Simulation summary

r2SCAN+rVV10, harmonic run on RaSmCdPSe2 [Cmcm] finished: band-edge frequency ratio f_upper/f_lower of the first phononic bandgap calculated with r2SCAN (1 if no gap exists) = 1.14, zero-point energy (ZPE) calculated with r2SCAN = 24.2 meV per atom, r2SCAN vibrational entropy at 298 K = 247.2 J/(mol K)
r2SCAN, harmonic run on TiV2O7 [C2] finished: band-edge frequency ratio f_upper/f_lower of the first phononic bandgap calculated with r2SCAN (1 if no gap exists) = 1.13, zero-point energy (ZPE) calculated with r2SCAN = 75.5 meV per atom, r2SCAN vibrational entropy at 298 K = 189 J/(mol K)
r2SCAN+rVV10, harmonic run on beta-mercuric sulfide (HgS) [F-43m] finished: band-edge frequency ratio f_upper/f_lower of the first phononic bandgap calculated with r2SCAN (1 if no gap exists) = 1.67, zero-point energy (ZPE) calculated with r2SCAN = 27.3 meV per atom, r2SCAN vibrational entropy at 298 K = 90.6 J/(mol K) [experiment: standard entropy 83.3 J/(mol K) (β (metacinnabar, zincblende), 298 K)]
r2SCAN, harmonic run on CaY2O4 [Fd-3m] finished: band-edge frequency ratio f_upper/f_lower of the first phononic bandgap calculated with r2SCAN (1 if no gap exists) = 1.13, zero-point energy (ZPE) calculated with r2SCAN = 57.3 meV per atom, r2SCAN vibrational entropy at 298 K = 143.5 J/(mol K)
r2SCAN, harmonic run on Ag2HgSe2 [P2_1/c] finished: band-edge frequency ratio f_upper/f_lower of the first phononic bandgap calculated with r2SCAN (1 if no gap exists) = 1.12, zero-point energy (ZPE) calculated with r2SCAN = 17.7 meV per atom, r2SCAN vibrational entropy at 298 K = 256.5 J/(mol K)
r2SCAN, harmonic run on NiGa5 [I4/mcm], element: Ga finished: band-edge frequency ratio f_upper/f_lower of the first phononic bandgap calculated with r2SCAN (1 if no gap exists) = 1.06, zero-point energy (ZPE) calculated with r2SCAN = 25.8 meV per atom, r2SCAN vibrational entropy at 298 K = 226.2 J/(mol K), average vibrational frequency of Ga (r2SCAN) = 132 cm^-1, gallium mean force constant ⟨F⟩ calculated with r2SCAN = 83 N/m, RMS displacement of Ga along one axis at 0 K (r2SCAN) = 0.0472 Å
r2SCAN, harmonic run on CsY2F7 [Cmmm] finished: band-edge frequency ratio f_upper/f_lower of the first phononic bandgap calculated with r2SCAN (1 if no gap exists) = 1.02, zero-point energy (ZPE) calculated with r2SCAN = 41.8 meV per atom, r2SCAN vibrational entropy at 298 K = 305 J/(mol K)
r2SCAN, harmonic run on Zr5Ge2Bi2 [Cmce] finished: band-edge frequency ratio f_upper/f_lower of the first phononic bandgap calculated with r2SCAN (1 if no gap exists) = 1, zero-point energy (ZPE) calculated with r2SCAN = 27.5 meV per atom, r2SCAN vibrational entropy at 298 K = 325.8 J/(mol K)
r2SCAN, harmonic run on CsAcNb2O7 [P4/mmm] finished: band-edge frequency ratio f_upper/f_lower of the first phononic bandgap calculated with r2SCAN (1 if no gap exists) = 1.03, zero-point energy (ZPE) calculated with r2SCAN = 57.7 meV per atom, r2SCAN vibrational entropy at 298 K = 283 J/(mol K)
r2SCAN+rVV10, harmonic run on MgBeTe2 [I-42d] finished: band-edge frequency ratio f_upper/f_lower of the first phononic bandgap calculated with r2SCAN (1 if no gap exists) = 1.62, zero-point energy (ZPE) calculated with r2SCAN = 39.8 meV per atom, r2SCAN vibrational entropy at 298 K = 128.8 J/(mol K)
r2SCAN, harmonic run on inverse perovskite La3SnN finished: band-edge frequency ratio f_upper/f_lower of the first phononic bandgap calculated with r2SCAN (1 if no gap exists) = 1.44, zero-point energy (ZPE) calculated with r2SCAN = 24.6 meV per atom, r2SCAN vibrational entropy at 298 K = 207.5 J/(mol K)
r2SCAN+rVV10, harmonic run on Ba3Ge2Si2Te [I-42m] finished: band-edge frequency ratio f_upper/f_lower of the first phononic bandgap calculated with r2SCAN (1 if no gap exists) = 1.05, zero-point energy (ZPE) calculated with r2SCAN = 24.8 meV per atom, r2SCAN vibrational entropy at 298 K = 345.6 J/(mol K)
r2SCAN, harmonic run on Ba3PtZn2 [Pnma] finished: band-edge frequency ratio f_upper/f_lower of the first phononic bandgap calculated with r2SCAN (1 if no gap exists) = 1.07, zero-point energy (ZPE) calculated with r2SCAN = 14.1 meV per atom, r2SCAN vibrational entropy at 298 K = 316.8 J/(mol K)
r2SCAN, harmonic run on ThSi2-type yttrium disilicide (YSi2) finished: band-edge frequency ratio f_upper/f_lower of the first phononic bandgap calculated with r2SCAN (1 if no gap exists) = 1, zero-point energy (ZPE) calculated with r2SCAN = 39.8 meV per atom, r2SCAN vibrational entropy at 298 K = 87.6 J/(mol K)
r2SCAN, harmonic run on B2 RuAl [Pm-3m], element: Ru finished: band-edge frequency ratio f_upper/f_lower of the first phononic bandgap calculated with r2SCAN (1 if no gap exists) = 1.3, zero-point energy (ZPE) calculated with r2SCAN = 44.5 meV per atom, r2SCAN vibrational entropy at 298 K = 49.8 J/(mol K), average vibrational frequency of Ru (r2SCAN) = 176 cm^-1, ruthenium mean force constant ⟨F⟩ calculated with r2SCAN = 211 N/m, RMS displacement of Ru along one axis at 0 K (r2SCAN) = 0.0327 Å
r2SCAN, harmonic run on CoMn3N4 [C2/m] finished: band-edge frequency ratio f_upper/f_lower of the first phononic bandgap calculated with r2SCAN (1 if no gap exists) = 1, zero-point energy (ZPE) calculated with r2SCAN = 59.8 meV per atom, r2SCAN vibrational entropy at 298 K = 148.0 J/(mol K), harmonic ρc_v(298 K) from r2SCAN = 3.82 MJ/(m³·K)